DFT results

According to HSE, orthorhombic Cu3Co2PtNi2 intermetallic in Fmmm (remark: doubtful: it relaxed to a cell whose proportions differ from the given one's by over 8%) has a unit cell volume of 401.6 Å³ and a number of formula units Z of 4.

According to optB86b-vdW, orthorhombic K2AsP2 in Fmmm has a unit cell volume (40 atoms) of 1156 Å³.

According to r2SCAN+rVV10, Nd2HgO4 in C2/m has a conventional cell volume of 461.4 Å³ and a number of formula units Z of 4.

According to SG4, trigonal niobium cobalt nickel silicide Nb3CoNi2Si3 in P3m1 has a cell volume V (Z = 1) of 134.1 Å³.

At the r²SCAN level, Mg2Zr4CN in P-3m1 shows a unit cell volume of 149.3 Å³ and a number of atoms in the cell of 8.

According to r²SCAN, monoclinic strontium calcium gold phosphide SrCa3Au4P4 in C2/m has a cell volume of 513.5 Å³, a number of atoms in the cell of 24 and a volume per atom of 21.39 Å³.

According to MACE-MPA-0 (machine-learned potential), TiNbRu2 in P4/mmm has a conventional cell volume of 61.07 Å³ and a number of formula units Z of 1.

At the rigid-ion Morse (force field) level, trigonal barium strontium titanium oxide Ba2SrTi3O9 in P-3m1 shows a cell volume V (Z = 1) of 188.7 Å³.

According to GGA-PBEsol, LaPdAl in P-6m2 has a cell volume of 68.33 Å³ and a number of atoms in the cell of 3.

According to r²SCAN, hexagonal RhCuAl2 intermetallic in P6_3mc has a cell volume V (Z = 2) of 114.2 Å³.

At the r²SCAN level, FeCuZn3 in P21/m shows a cell volume (10 atoms) of 128.6 Å³ and a volume per atom of 12.86 Å³.

According to SevenNet-l3i5 (machine-learned potential), tetragonal Pt2CuAl intermetallic in P4/mmm has a conventional cell volume (4 atoms) of 56.52 Å³.

According to PET-OMat-S (machine-learned potential), tetragonal Co2HfV intermetallic in P4/mmm has a unit cell volume (4 atoms) of 56.28 Å³ and a volume per atom of 14.07 Å³.

According to r²SCAN, rhombohedral barium aluminum hafnium oxide BaAl2HfO6 in R32 has a cell volume V (hexagonal axes) of 324.4 Å³, a number of atoms in the cell of 30 and a volume per atom of 10.81 Å³.

At the r²SCAN level, Hf3SiC2 in P63/mmc shows a conventional cell volume of 174.1 Å³ and a number of atoms in the cell of 12.

At the GGA-PBEsol level, monoclinic HfMo3C2N2 in C2/m shows a cell volume (16 atoms) of 168.7 Å³.

According to r²SCAN, CdHgAsBr in R3m has a unit cell volume (hexagonal axes, Z = 3) of 380.9 Å³.

At the AM05 level, tetragonal InLaCuGa2 intermetallic in I-4m2 shows a unit cell volume (10 atoms) of 200.4 Å³.

At the GGA-PBE level, hexagonal praseodymium nickel boride PrNi4B in P6/mmm shows a unit cell volume of 155.5 Å³, a number of formula units Z of 2 and a volume per atom of 12.96 Å³.

At the GAM level, cubic titanium platinum boride Ti2Pt6B in Fm-3m shows a volume of the conventional unit cell of 538.0 Å³ and a number of atoms in the cell of 36.

According to r²SCAN, tetragonal Zr2CdTl intermetallic in P4/mmm has a cell volume (4 atoms) of 87.52 Å³ and a volume per atom of 21.88 Å³.

According to r²SCAN, cubic potassium antimony hexafluoride has a unit cell volume (Z = 8) of 1046 Å³.

At the PET-OMat-S (machine-learned potential) level, Nb2AgC in P63/mmc shows a conventional cell volume (Z = 2) of 123.6 Å³.

According to GGA-PBEsol, orthorhombic Sr3Zn6Ga3PbGe2 in Fmm2 has a unit cell volume of 1234 Å³, a number of atoms in the cell of 60 and a volume per atom of 20.57 Å³.